First-principles data

CaYZn4 intermetallic (Immm), neutral Y vacancy (VY), 24 atoms/cell by DFT (r2SCAN) -> density of states within about 0.4 eV of the Fermi energy 0.603 states/eV per atom
Mn2FeF6 (manganese iron fluoride) (P4_2/mnm) by r2SCAN+U and HSE06 -> high-frequency dielectric constant 2.32, ε_ion 5.00, optical refractive index 1.52, birefringence Δn 0.021, normal-incidence reflectivity from ε_∞ 0.043, electronic contribution to the polarizability 8.45 Å³ per formula unit
BaCaGa4O8 (barium calcium gallium oxide) (Imm2), La substitutional on Ca (LaCa), under the most favorable growth conditions for the defect by r2SCAN with HSE06 band edges -> ΔE_f(q = +1) with the Fermi energy at the VBM -3.69 eV, ΔE_f(q = 0) with the Fermi energy at the VBM 1.20 eV, ΔE_f(q = -1) with the Fermi energy at the VBM 6.67 eV
Ti2Ni2IrCuAl2 (P-4m2) by DFT (r2SCAN) (remark: metallic, and in good metals electrons carry most of the heat) -> Pugh ratio (K/G) 3.63, longitudinal sound velocity 5.55 km s⁻¹, transverse elastic wave velocity v_t 2.49 km s⁻¹, mean sound velocity v_m 2.81 km s⁻¹, Debye temperature θ_D 354 K, minimum lattice thermal conductivity κ_min 1.0 W m-1 K-1